Computed values

tetragonal DyNbO4 [I4_1/a, no. 88], tungsten substituting for niobium by DD-RSH-CAM (remark: 4f levels left out) → (0/+) level relative to the valence band maximum 4.44 eV, (0/+) level's depth below the conduction band minimum 2.18 eV
C7H16F3NO3S [P-1] by HSE06 → calculated direct band gap 7.92 eV, calculated SOC-corrected band gap 7.87 eV
hexagonal LaScNiP2 [P6_3mc, no. 186] by PBEsol+DMFT → largest persistent d-electron local moment in the paramagnet 0.015 μ_B, maximum short-time (τ = 0) d-shell moment 1.001 μ_B, quasi-particle mass in units of the bare band mass 1.116
CaEuPdPtGe6 [Amm2] by HSE06 → magnetic moment 0.69 μB/atom